Computed values

Within DFT-LDA, tetragonal ScSbSe (space group I4/mmm) is found to have a volume of the conventional unit cell (12 atoms) of 263.1 Å³. Within PET-OMAD-S+D3(BJ) (machine-learned potential), tetragonal Ga2AlPAs2 (space group I-4m2) is found to have a unit-cell volume (12 atoms) of 255.0 Å³ and a volume per atom of 21.25 Å³. orthorhombic WRhPt (space group Imm2) was studied in r2SCAN meta-GGA, where its unit cell volume (Z = 2) equals 88.38 Å³. Within LAK, VIrGe (space group F-43m) is found to have a unit-cell volume of 199.4 Å³, a number of formula units Z of 4 and a volume per atom of 16.62 Å³.